compound  symmetry  theory  remark  result
LaPt3B  P6/mmm  PBE  -  conventional cell volume 179.2 Å³; number of formula units Z 2
Ba3TaO6  C2/m  r2SCAN  -  unit cell volume 349.4 Å³; number of formula units Z 2
Cs₆GaBAs₄  C2  MS0  -  unit-cell volume (24 atoms) 1041 Å³
Ag₃Hg  Amm2  r2SCAN  -  unit cell volume 439.2 Å³; number of formula units Z 6
LaCo₂BC  Cmcm  r2SCAN  -  cell volume V 256.6 Å³; number of formula units Z 4
tetragonal MgH₂  -  PBEsol  -  volume of the unit cell 60.02 Å³; number of formula units Z 2
melilite-type K₂CoV₂O₇  -  r2SCAN+U  -  cell volume (Z = 2) 398.6 Å³
Y₂ZrP₃  Fmmm  vdW-DF2  -  unit cell volume 540.2 Å³; number of atoms in the cell 24
Sm₇Mo₇O₃₀  P1̄  r2SCAN+U  -  volume of the conventional unit cell (44 atoms) 564.1 Å³; volume per atom 12.82 Å³
TiS₂  Pca2₁  PBEsol  -  unit cell volume (12 atoms) 200.7 Å³
ScSbSe3  R3m  r2SCAN+rVV10  -  cell volume (hexagonal axes, Z = 3) 383.1 Å³
Sr₄AgScTe₂O₁₂  P1̄  r2SCAN  -  conventional cell volume (Z = 2) 543.2 Å³
half-Heusler VFeSb  -  r2SCAN  -  cell volume (12 atoms) 200.9 Å³
W2C  Pbcn  revTPSS  -  conventional cell volume 147.4 Å³; number of atoms in the cell 12
Bf-TiB  -  rSCAN  -  unit-cell volume (8 atoms) 84.41 Å³
La₂Mg₄PdCu  Amm2  r2SCAN  -  conventional cell volume 377.9 Å³; number of atoms in the cell 16; volume per atom 23.62 Å³
Zr2InN  R-3m  LDA  -  conventional cell volume (hexagonal axes, Z = 3) 198.5 Å³
HfMnCu₃Zn  R3m  HSE06  not the ground state  volume of the conventional unit cell (hexagonal axes, 18 atoms) 266.9 Å³; volume per atom 14.83 Å³
LiCa₅Zn₅Sn  Imm2  MACE-MPA-0 (machine-learned potential)  -  volume of the conventional unit cell 575.8 Å³; number of atoms in the cell 24
Sr₄SiSe₂  C2/m  r2SCAN  -  volume of the unit cell 4571 Å³; number of atoms in the cell 140
ZrIrGa₅  P4/mmm  mBEEF  -  unit cell volume 117.5 Å³; number of formula units Z 1
Hg₂SO₃F₄  P2₁/c  HSE06+D3  -  volume of the unit cell (40 atoms) 559.6 Å³
beta-TaON  P21/c  HSE06  -  volume of the conventional unit cell (Z = 4) 127.2 Å³; volume per atom 10.60 Å³
NbCo  Pmma  MACE-MPA-0 (machine-learned potential)  -  conventional cell volume (Z = 2) 56.98 Å³; volume per atom 14.25 Å³